Computed values

Compound, Symmetry, Theory, Result
CoGaHfOs, F-43m, PET-OMat-S (machine-learned potential), cell volume V (16 atoms) 237.5 Å³
SrPdSb, P-6m2, DFT (PBEsol), unit cell volume 78.50 Å³; number of formula units Z 1
Fe2Te2Y5, Cmcm, r2SCAN+rVV10, unit cell volume (Z = 4) 912.6 Å³; volume per atom 25.35 Å³
W5Re2, C2/m, PET-OMat-S (machine-learned potential), unit cell volume (Z = 2) 222.2 Å³
AuSb6, R-3, DFT (r2SCAN), unit-cell volume (hexagonal axes) 570.8 Å³; number of atoms in the cell 21
calcium ferrite-type Al2CaO4, -, rigid-ion Morse (force field), unit-cell volume (28 atoms) 262.8 Å³; volume per atom 9.387 Å³
Ca3YLu2Ir6, Cmmm, r2SCAN+rVV10, conventional cell volume (24 atoms) 455.5 Å³
TiAg, P4/nmm, DFT (PBEsol), unit cell volume 65.62 Å³; number of atoms in the cell 4
CsCl-type LiAg, Pm-3m, DFT (r2SCAN), volume of the unit cell (Z = 1) 31.10 Å³
Ca8InZn2, Imm2, DFT (r2SCAN), unit cell volume 712.8 Å³; number of atoms in the cell 22
CoCu2La2NiSi4, P4mm, DFT-LDA, volume of the conventional unit cell (Z = 1) 157.1 Å³
C3Sn2, Imm2, r2SCAN+rVV10, unit-cell volume (Z = 4) 270.5 Å³; volume per atom 13.52 Å³
As2GeSr5, Cmcm, DFT (r2SCAN), volume of the conventional unit cell 1048 Å³; number of formula units Z 4
BGa2InN4, R3m, DFT (r2SCAN), volume of the conventional unit cell (hexagonal axes) 264.6 Å³; number of atoms in the cell 24; volume per atom 11.02 Å³
In2NbO5, Pc, DFT (r2SCAN), unit cell volume 908.2 Å³; number of atoms in the cell 64
Cu2MgSe3SiTe, Cm, DFT (r2SCAN), unit-cell volume (Z = 2) 372.8 Å³